Simulation summary

| formula | symmetry | method | result |
|---|---|---|---|
| SrMgIn₈ | P4/m | r²SCAN | lowest Drude plasma frequency in any crystal direction 5.30 eV; max. eigenvalue of the ωp tensor 5.93 eV; root-mean-square band velocity at EF 8.16 10⁵ m/s; resistivity scaling figure of merit ρ0 × λ 14.2 10⁻¹⁶ Ω m²; ρλ figure of merit along the optimum axis 12.7 10⁻¹⁶ Ω m²; ρλ along the worst axis 15.0 10⁻¹⁶ Ω m² |
| FeSi-type CoSi | - | r²SCAN | lowest Drude plasma frequency in any crystal direction 0.88 eV; max. eigenvalue of the ωp tensor 0.88 eV; root-mean-square band velocity at EF 1.49 10⁵ m/s; resistivity scaling figure of merit ρ0 × λ 114.2 10⁻¹⁶ Ω m²; ρλ figure of merit along the optimum axis 114.2 10⁻¹⁶ Ω m²; ρλ along the worst axis 114.2 10⁻¹⁶ Ω m² |
| MgAg₂Sb | Cmcm | PBEsol | lowest Drude plasma frequency in any crystal direction 3.46 eV; max. eigenvalue of the ωp tensor 5.08 eV; root-mean-square band velocity at EF 6.78 10⁵ m/s; resistivity scaling figure of merit ρ0 × λ 20.8 10⁻¹⁶ Ω m²; ρλ figure of merit along the optimum axis 14.6 10⁻¹⁶ Ω m²; ρλ along the worst axis 26.5 10⁻¹⁶ Ω m² |
| La₄Cu₂S₃ | P3̄m1 | r²SCAN | lowest Drude plasma frequency in any crystal direction 2.87 eV; max. eigenvalue of the ωp tensor 3.56 eV; root-mean-square band velocity at EF 4.24 10⁵ m/s; resistivity scaling figure of merit ρ0 × λ 19.5 10⁻¹⁶ Ω m²; ρλ figure of merit along the optimum axis 17.4 10⁻¹⁶ Ω m²; ρλ along the worst axis 26.0 10⁻¹⁶ Ω m² |
| USc₂C₃ | Immm | r²SCAN | lowest Drude plasma frequency in any crystal direction 0.48 eV; max. eigenvalue of the ωp tensor 0.89 eV; root-mean-square band velocity at EF 1.73 10⁵ m/s; resistivity scaling figure of merit ρ0 × λ 197.8 10⁻¹⁶ Ω m²; ρλ figure of merit along the optimum axis 114.4 10⁻¹⁶ Ω m²; ρλ along the worst axis 447.4 10⁻¹⁶ Ω m² |
| Na₂Hg₃PbBi₄ | P4/mmm | r2SCAN+rVV10 | lowest Drude plasma frequency in any crystal direction 2.27 eV; max. eigenvalue of the ωp tensor 6.97 eV; root-mean-square band velocity at EF 9.99 10⁵ m/s; resistivity scaling figure of merit ρ0 × λ 15.7 10⁻¹⁶ Ω m²; ρλ figure of merit along the optimum axis 11.4 10⁻¹⁶ Ω m²; ρλ along the worst axis 67.3 10⁻¹⁶ Ω m² |
| BaCaAs | I4/mmm | r2SCAN+rVV10 | lowest Drude plasma frequency in any crystal direction 0.27 eV; max. eigenvalue of the ωp tensor 1.80 eV; root-mean-square band velocity at EF 3.46 10⁵ m/s; resistivity scaling figure of merit ρ0 × λ 80.8 10⁻¹⁶ Ω m²; ρλ figure of merit along the optimum axis 54.6 10⁻¹⁶ Ω m²; spin polarization P of the electric current (P < 0 for minority spin) 0.0 % |
| Nb2Al | P-3m1 | r²SCAN | lowest Drude plasma frequency in any crystal direction 4.49 eV; max. eigenvalue of the ωp tensor 5.48 eV; root-mean-square band velocity at EF 4.96 10⁵ m/s; resistivity scaling figure of merit ρ0 × λ 11.5 10⁻¹⁶ Ω m²; ρλ figure of merit along the optimum axis 9.1 10⁻¹⁶ Ω m²; ρλ along the worst axis 13.1 10⁻¹⁶ Ω m² |